Simulation summary

PBEsol predicts that Sb₄Al₃PAs₆ in R3m, #160 (remark: doubtful: it relaxed to a cell whose proportions differ from the given one's by over 8%) has a volume of the unit cell (hexagonal axes) of 1170 Å³ and a number of formula units Z of 3.

AM05 gives pyrite-type SiAs2 in Pa-3 a volume of the unit cell of 217.1 Å³ and a number of formula units Z of 4.

PBE gives InAgO in Cmme, #67 (remark: doubtful: it relaxed to a cell whose proportions differ from the given one's by over 8%) a unit cell volume of 248.5 Å³, a number of formula units Z of 4 and a volume per atom of 20.71 Å³.

MACE-MPA-0+D3(BJ) (machine-learned potential) gives CaZn₂TeO₆ in R3, #146 a unit cell volume (hexagonal axes) of 359.1 Å³ and a number of atoms in the cell of 30.

PBEsol gives Pd₄CuSn in C2/m, #12 a unit-cell volume (Z = 2) of 178.6 Å³.

PBEsol gives Pb₂NbSnO₆ in P4mm, #99 a volume of the conventional unit cell of 143.5 Å³ and a number of formula units Z of 1.

SevenNet-l3i5 (machine-learned potential) gives Na₄MgCdCl₈ in P2/m, #10 a cell volume of 333.5 Å³ and a number of atoms in the cell of 14.

r2SCAN gives Ca2Bi2TeSe3Br2 in Cm a volume of the unit cell of 648.8 Å³, a number of atoms in the cell of 20 and a volume per atom of 32.44 Å³.

PBE+U predicts that chalcopyrite AgFeSe₂ in I4̄2d, #122 has a cell volume V (Z = 4) of 404.6 Å³.

r2SCAN gives ScRuRhSb in F4̄3m, #216 a cell volume V (16 atoms) of 261.6 Å³.

r2SCAN+rVV10 predicts that Cs₃Pb₂I₂Br₅ in I4/mmm, #139 has a unit cell volume (24 atoms) of 1048 Å³.

r2SCAN gives copper germanium selenide in Cc, #9 a unit cell volume (Z = 4) of 517.2 Å³ and a volume per atom of 21.55 Å³.

r2SCAN gives MgZn₅O₆ in C2/m, #12 a unit cell volume of 231.6 Å³ and a number of atoms in the cell of 24.

r2SCAN+U gives Fr2MnF6 in Fm-3m a cell volume V (36 atoms) of 766.4 Å³.

PBEsol predicts that LaNiRuSn₂ in I4̄m2, #119 has a unit cell volume (Z = 2) of 209.9 Å³ and a volume per atom of 20.99 Å³.

r2SCAN+rVV10 gives C₁₇H₂₀N₂O in P1, #1 a unit cell volume of 343.6 Å³ and a number of formula units Z of 1.